According to PBE, rhombohedral ordered GaP₀.₂₅As₀.₇₅ in R3m, rhombohedral has an average volume per atom of 23 A^3/atom.